{"formula": "CaSO4", "sg": "P6_222", "experiment": "formation enthalpy -339.58 kcal/mol (β, soluble)", "xc": "r2SCAN", "formation enthalpy [eV atom⁻¹]": -2.4}
{"formula": "copper aluminum chromium oxide (Cu2AlCrO4)", "sg": "P-3m1", "xc": "r2SCAN+U", "magnetization M [μ_B/atom]": 0.0}
{"formula": "ScMo4", "sg": "I4/m", "xc": "r2SCAN", "width of the hyperbolic frequency range [eV]": 0.00, "avg. Im ε_inter for λ from 800 to 2500 nm": 51}
{"formula": "Ti2GaN MAX phase", "xc": "r2SCAN", "thermal pressure coefficient along the a axis at 300 K [MPa/K]": 4.1, "temperature derivative of thermal pressure in the b direction at 300 K [MPa/K]": 4.1, "compressive thermal stress along c per unit temperature rise in a fixed cell at 300 K [MPa/K]": 3.8}